Simulation summary

Task: estimate the HSE result for BiCu$_2$O$_4$ (space group I4$_1$/a, tetragonal).
Answer: theoretical least direct gap 1.43 eV

Task: estimate the r2SCAN+rVV10 result for Ni(N$_2$H$_4$)$_3$(NO$_3$)$_2$ (space group P-3c1, trigonal).
Answer: mean electron mass 8.00 m_e

Task: estimate the r²SCAN result for Ba$_2$Ag$_3$Sn (space group Fmmm, orthorhombic).
Answer: states at Fermi level with spin-orbit coupling 0.49 per eV per atom

Q: What does HSE give for C$_4$H$_2$CdN$_2$O$_2$ (space group C2/c, monoclinic)?
A: The theoretical band gap is 3.12 eV.

Q: What does r2SCAN+rVV10 with HSE06 band edges give for a Pd$_7$Se$_4$(010) contact on BaMg$_2$P$_2$(10-11) (remark: this method failed a lab check: a barrier's change between two metals on one substrate)?
A: The electron barrier is 1.11 eV and the hole barrier is 0.65 eV.

Q: What does MN12-SX give for HfTa$_2$SiC$_4$ (space group P3m1, trigonal) (on the lattice of HfTi2SiC4)?
A: The theoretical band gap is 0.00 eV.

Q: What does r²SCAN give for Y$_2$Pd$_{21}$Si$_6$ (space group Fm-3m, cubic)?
A: The mean Bader basin volume (Y) is 14.6 Å³, the mean Bader basin volume (Pd) is 17.3 Å³ and the mean Bader basin volume (Si) is 9.3 Å³.

Task: estimate the r²SCAN result for Li$_4$Be$_3$(AsO$_4$)$_3$Cl (space group P-43n, cubic) (at 600 K).
Answer: lattice thermal conductivity 6.1 W/(m K), isotopically pure lattice thermal conductivity 6.2 W/(m K), lattice thermal conductivity in 100 nm grains 3.8 W/(m K), lattice thermal diffusivity 2.0 mm²/s, isochoric heat capacity 3.02 MJ/(m³ K) and heat capacity weighted anharmonic linewidth percent of frequency 2.8